crystal	space group	functional	remark	result
LaYAgZn	P4mm	hybrid DFT (HSE06)	doubtful: it includes the strain energy of another functional's geometry	formation energy -0.33 eV per atom
Ba2Cu2AlF12	P-1	DFT (r2SCAN)	-	percent change of axes for 1 percent of volume (a) 0.31; percent change of axes for 1 percent of volume (b) 0.18; percent change of axes for 1 percent of volume (c) 0.49
V4ZnAlC2	P-6m2	DFT-PBEsol	without LO-TO splitting	highest zone-center phonon frequency 736 cm⁻¹
CsNpF4	Pnma	r2SCAN+U	-	electrons per atom (filled shells, Cs 5p) 5.9; band centre from the valence band top (filled shells, Cs 5p) -8.80 eV; electrons per atom (filled shells, Np 6d) 0.9; band centre from the valence band top (filled shells, Np 6d) -6.18 eV; electrons per atom (filled shells, Np 5f) 4.1; band centre from the valence band top (filled shells, Np 5f) -0.18 eV
Ni9Ga2Te	P4/mmm	DFT (r2SCAN)	-	states at the Fermi level per eV per atom of its element (Ni 3d) 0.76; states at the Fermi level per eV per atom of its element (Ga 4s) 0.018; states at the Fermi level per eV per atom of its element (Ga 4p) 0.10; states at the Fermi level per eV per atom of its element (Te 5s) 0.024; states at the Fermi level per eV per atom of its element (Te 5p) 0.33
LaNi4Cu	P-6m2	DFT (r2SCAN)	-	unscreened plasma energy of free electrons 3.38 eV; least unscreened plasma energy over polarisations 3.09 eV; lowest plasmon 19.23 eV; plasmonic quality −ε1/ε2 at 633 nm 0.33; sunlight absorbed by an opaque piece 37 %; daylight through a 10 nm film 22 %
MgBe2As2	P-3m1	r2SCAN+SOC	The undoped crystal's own electrons and holes change the coefficient by 10 μV/K or more up to 10¹⁸ per cm³ at 900 K, and the second set's often at heavier doping and lower temperature too. Those values hang on the gap, and on giving electrons and holes the same relaxation time. r2SCAN usually makes a gap too narrow. HSE06 gives these bands a gap of 0.84 eV	undoped Seebeck coefficient with scattering by density of states (600 K) -265 μV/K; undoped Seebeck coefficient with scattering by density of states (900 K) -262 μV/K
Nb2MoRh	P4/mmm	DFT (r2SCAN)	-	states at the Fermi level per eV per atom of its element (Nb 4d) 0.82; states at the Fermi level per eV per atom of its element (Mo 4d) 0.32; states at the Fermi level per eV per atom of its element (Rh 4d) 0.76